First-principles data

CoNi2Ag (R-3m)
functional: PBEsol+DMFT
Sommerfeld coefficient γ: 73.72 mJ/(mol K²)

molybdenum diphosphide (MoP2) (P6/mmm, #191)
functional: PBEsol+DMFT
Sommerfeld coefficient γ: 5.286 mJ/(mol K²)